Formula & Symmetry & Theory & Result \\
\hline
TiF$_{4}$ & P2$_{1}$2$_{1}$2$_{1}$ & r2SCAN+U+rVV10 & volume of the unit cell 241.6 Å³; number of formula units Z 4 \\
Ca$_{3}$IrN$_{3}$ & P6$_{3}$/m & r2SCAN meta-GGA & unit cell volume (14 atoms) 228.3 Å³ \\
B2SbAs & R3m & MACE-MPA-0 (machine-learned potential) & volume of the conventional unit cell (hexagonal axes) 388.9 Å³; number of formula units Z 6 \\
BaSrTiSnO$_{6}$ & F$\bar{4}$3m & rigid-ion Morse (force field) & unit cell volume 523.2 Å³; number of atoms in the cell 40; volume per atom 13.08 Å³ \\